{"formula": "tetragonal Y2PdPt3Si4", "sg": "#115", "xc": "r2SCAN", "unscreened plasma energy of free electrons [eV]": 4.85, "least unscreened plasma energy over polarisations [eV]": 3.74, "lowest plasmon [eV]": 18.24, "plasmonic quality −ε1/ε2 at 633 nm": 0.31, "sunlight absorbed by an opaque piece [%]": 43, "daylight through a 10 nm film [%]": 41}
{"formula": "ScTiRh2", "sg": "P4/mmm", "xc": "r2SCAN", "unscreened plasma energy of free electrons [eV]": 4.71, "least unscreened plasma energy over polarisations [eV]": 3.95, "lowest plasmon [eV]": 11.41, "plasmonic quality −ε1/ε2 at 633 nm": 0.00, "sunlight absorbed by an opaque piece [%]": 44, "daylight through a 10 nm film [%]": 33}
{"formula": "tetragonal VCo2Ni", "sg": "#123", "xc": "r2SCAN", "unscreened plasma energy of free electrons [eV]": 3.83, "least unscreened plasma energy over polarisations [eV]": 3.72, "lowest plasmon [eV]": 11.88, "plasmonic quality −ε1/ε2 at 633 nm": 0.10, "sunlight absorbed by an opaque piece [%]": 33, "daylight through a 10 nm film [%]": 8}
{"formula": "tetragonal YZrGa", "sg": "#129", "xc": "r2SCAN", "unscreened plasma energy of free electrons [eV]": 3.02, "least unscreened plasma energy over polarisations [eV]": 2.35, "lowest plasmon [eV]": 14.14, "plasmonic quality −ε1/ε2 at 633 nm": 0.28, "sunlight absorbed by an opaque piece [%]": 45, "daylight through a 10 nm film [%]": 33}
{"formula": "hexagonal Y3Ir2PtSn3", "sg": "#189", "xc": "r2SCAN", "unscreened plasma energy of free electrons [eV]": 3.69, "least unscreened plasma energy over polarisations [eV]": 2.65, "lowest plasmon [eV]": 14.44, "sunlight absorbed by an opaque piece [%]": 49, "daylight through a 10 nm film [%]": 27, "width of hyperbolic range [eV]": 0.00}
{"formula": "cubic BaPbO3", "xc": "r2SCAN", "unscreened plasma energy of free electrons [eV]": 1.38, "lowest plasmon [eV]": 0.51, "interband onset [eV]": 0.65, "width of clear window above plasmon [eV]": 0.14, "sunlight absorbed by an opaque piece [%]": 84, "daylight through a 10 nm film [%]": 80}
{"formula": "tetragonal Ti2AuGa2", "sg": "#127", "xc": "r2SCAN", "unscreened plasma energy of free electrons [eV]": 2.28, "least unscreened plasma energy over polarisations [eV]": 1.72, "lowest plasmon [eV]": 14.62, "sunlight absorbed by an opaque piece [%]": 48, "daylight through a 10 nm film [%]": 21, "width of hyperbolic range [eV]": 0.00}
{"formula": "Ca2Rh3IrAs4", "sg": "P-4m2", "xc": "r2SCAN", "unscreened plasma energy of free electrons [eV]": 3.72, "least unscreened plasma energy over polarisations [eV]": 1.59, "lowest plasmon [eV]": 18.63, "plasmonic quality −ε1/ε2 at 633 nm": 0.43, "sunlight absorbed by an opaque piece [%]": 44, "daylight through a 10 nm film [%]": 37}